r2SCAN gives scheelite-type Mo₂NdNaO₈ a volume of the unit cell (24 atoms) of 320.9 Å³.
r2SCAN gives cubic ZrCoF₆ a volume of the conventional unit cell of 525.1 Å³ and a number of atoms in the cell of 32.
SevenNet-0 (machine-learned potential) gives rocksalt CeO a volume of the unit cell (8 atoms) of 123.7 Å³.
PBEsol gives Nb₂SrO₆ (Pbcn, orthorhombic) a volume of the unit cell of 477.3 Å³ and a number of formula units Z of 4.
PET-OMAD-S (machine-learned potential) predicts that Ca₃N₂ (C2/m, monoclinic) has a unit-cell volume of 503.0 Å³ and a number of formula units Z of 6.
r2SCAN gives MnTiB (Pnma, orthorhombic) a unit cell volume (Z = 4) of 130.3 Å³.
optB88-vdW gives SnSrBr₄ (P4/nmm, tetragonal) a unit-cell volume (Z = 2) of 366.3 Å³.
HSE06 predicts that In₂Cu₂Co₂TiZr (P-4m2, tetragonal) has a unit-cell volume of 119.6 Å³ and a number of atoms in the cell of 8.